Calculated properties

| Formula | Symmetry | Case | Method | Result | measured |
|---|---|---|---|---|---|
| La2IrI | R-3m | - | r2SCAN | ρ$_{ph}$(300 K) along the most conductive axis 53.32 μΩ·cm; electrical resistivity anisotropy ratio (max/min) 15.68; electrical resistivity due to phonon scattering at 77 K, calculated with Ziman's formula and the r2SCAN functional 17.24 μΩ·cm; phonon-limited temperature coefficient of resistivity α (r2SCAN, 300 K) 0.34 % per K; τ$_{Drude}$ (300 K, r2SCAN) 13.4 fs; r2SCAN plasma frequency 2.17 eV | - |
| Ni2ScRuO6 | R3 | - | r2SCAN+U | mass density 5.66 g/cm³; formation energy with respect to competing phases 22 meV/atom | - |
| CsAgCoF$_6$ | P4$_1$ | - | r2SCAN | theoretical minimum direct band gap 1.05 eV | - |
| LiMnVCl$_6$ | Pnn2 | - | r2SCAN+U | net magnetic moment μ 0.00 μB/atom | - |
| Ba$_3$BiAs | R$\bar{3}$ | - | r2SCAN | mass density 4.73 g/cm³; formation energy with respect to competing phases 62 meV/atom; cohesive energy per atom 3.45 eV/atom | - |
| Ca$_5$In$_2$Sb$_6$ | Pbam | - | HSE06 | theoretical minimum direct band gap 0.65 eV; theoretical band-gap energy (incl. SOC) 0.56 eV | optical gap = 0.64 eV (Ca5Ga2As6 type, optical absorption) |
| Cu$_3$S$_2$ | P$\bar{4}$2$_1$m | wavelength: 633, thickness: 200 | r2SCAN, from the optical spectrum | Drude plasma energy ħω_p 1.90 eV | - |
| crystal of BAs grown at anion share 0.35 and a temperature of 900 °C, with germanium doping of 10^19.6 per cm³ | - | - | VASP (PBEsol with hybrid band edges) | log₁₀(p/cm⁻³) 19.51; log10 of the solubility limit in cm⁻³ 18.18; supersaturation (μ − μ$_{sat}$) 0.643 eV | - |
| rubidium fluorosilicate | P$\bar{3}$m1 | nonmagnetic calculation | r2SCAN | cell volume per atom 14.9 Å³ per atom | - |
| sodium lanthanum oxide | R$\bar{3}$m | - | WC | theoretical energy band gap 3.97 eV | - |
| LaAgTiO4 | P4/nmm | - | r2SCAN | mass density 6.37 g/cm³; formation energy with respect to competing phases 83 meV/atom; cohesive energy per atom 6.07 eV/atom | - |
| Li$_3$Ag$_9$Au$_4$Te$_8$ | R3 | - | r2SCAN+rVV10 | cell volume per atom 23.0 Å³ per atom | - |